{"compound": "HfK2S2F2", "space_group": "C2/m", "method": "r2SCAN", "M_tot per f.u. [μ_B]": 0.00}
{"compound": "CoNiGa2", "space_group": "P4/mmm", "method": "HSE06", "M_tot per f.u. [μ_B]": 1.53}
{"compound": "arsenic(III) telluride (As2Te3)", "space_group": "R3c", "method": "rev-vdW-DF2", "M_tot per f.u. [μ_B]": 0.00}
{"compound": "GaRh2Mn", "space_group": "Fm-3m", "method": "OFR2", "remark": "other calculations of this phase find no net moment", "M_tot per f.u. [μ_B]": 4.14}
{"compound": "Fe3MnO5", "space_group": "Cmcm", "method": "r²SCAN+U", "remark": "the magnetic order is undecided", "M_tot per f.u. [μ_B]": 0.00}
{"compound": "Al2Fe3Ti", "space_group": "P4/mmm", "method": "r²SCAN-L", "remark": "another spin order may be lower", "M_tot per f.u. [μ_B]": 1.42}
{"compound": "Nb12AlSn3", "space_group": "Pmmm", "method": "r2SCAN", "M_tot per f.u. [μ_B]": 0.00}
{"compound": "Ta2TiCsS6", "space_group": "P-62m", "method": "r2SCAN", "remark": "the magnetic order is undecided", "M_tot per f.u. [μ_B]": 2.5}
{"compound": "CrNa6O5", "space_group": "Cmcm", "method": "PBE+U", "remark": "another spin order may be lower", "M_tot per f.u. [μ_B]": 2.00}
{"compound": "PtCe2", "space_group": "Pnma", "method": "r2SCAN", "M_tot per f.u. [μ_B]": 2.33}
{"compound": "ZrScMgYO6", "space_group": "R3", "method": "r2SCAN", "M_tot per f.u. [μ_B]": 0.00}
{"compound": "Zr2K2O5", "space_group": "C2/c", "method": "r2SCAN", "M_tot per f.u. [μ_B]": 0.00}
{"compound": "Fe2TlNaTe4", "space_group": "C2", "method": "optB86b-vdW+U", "M_tot per f.u. [μ_B]": 0.00}
{"compound": "Ga7Mn3", "space_group": "C2/m", "method": "r2SCAN", "M_tot per f.u. [μ_B]": 3.06}
{"compound": "Fe2ZrGe2", "space_group": "I4/mmm", "method": "r2SCAN", "remark": "the magnetic order is undecided", "M_tot per f.u. [μ_B]": 0.00}
{"compound": "ZrPdBaSe3", "space_group": "Cmcm", "method": "optB86b-vdW", "M_tot per f.u. [μ_B]": 0.00}
{"compound": "Co5Fe3", "space_group": "Pm", "method": "WC", "remark": "another spin order may be lower", "M_tot per f.u. [μ_B]": 15.80}
{"compound": "LiIr2Al", "space_group": "Fm-3m", "method": "r2SCAN", "M_tot per f.u. [μ_B]": 0.00}
{"compound": "PdNi3", "space_group": "Pmmm", "method": "BLYP", "remark": "another spin order may be lower", "M_tot per f.u. [μ_B]": 2.16}
{"compound": "Mg2BN2Cl", "space_group": "C2/c", "method": "r2SCAN", "M_tot per f.u. [μ_B]": 0.00}
{"compound": "In6Pd7IrMgLi9", "space_group": "P2", "method": "r²SCAN+rVV10", "M_tot per f.u. [μ_B]": 0.00}
{"compound": "WNF", "space_group": "Pbam", "method": "r2SCAN", "M_tot per f.u. [μ_B]": 0.00}
{"compound": "CdMg2F6", "space_group": "Pbcn", "method": "r²SCAN+rVV10", "M_tot per f.u. [μ_B]": 0.00}
{"compound": "PtRh", "space_group": "P4/mmm", "method": "r2SCAN", "M_tot per f.u. [μ_B]": 0.00}
{"compound": "diiron nitride (Fe2N)", "space_group": "P-3m1", "method": "LDA", "remark": "other calculations of this phase find no net moment", "M_tot per f.u. [μ_B]": 3.10}
{"compound": "copper aluminate spinel", "method": "r²SCAN+D4", "remark": "in its own antiferromagnetic order", "M_tot per f.u. [μ_B]": 0.00}
{"compound": "V5Hf4", "space_group": "I4/mmm", "method": "r²SCAN+D3(BJ)", "remark": "another spin order may be lower", "M_tot per f.u. [μ_B]": 8.93}
{"compound": "GdN", "space_group": "Fm-3m", "method": "r2SCAN", "M_tot per f.u. [μ_B]": 7.0}
{"compound": "rubidium hexafluoromanganate(IV) (Rb2MnF6)", "space_group": "Fm-3m", "method": "r²SCAN+U", "remark": "the magnetic order is undecided", "M_tot per f.u. [μ_B]": 3.00}
{"compound": "GaFe2C", "space_group": "P-6m2", "method": "PBEsol", "M_tot per f.u. [μ_B]": 0.00}
{"compound": "CoSrF6", "space_group": "R-3m", "method": "PBE+U", "M_tot per f.u. [μ_B]": 0.00}
{"compound": "Al3Hf5N", "space_group": "P63/mcm", "method": "r2SCAN", "M_tot per f.u. [μ_B]": 0.00}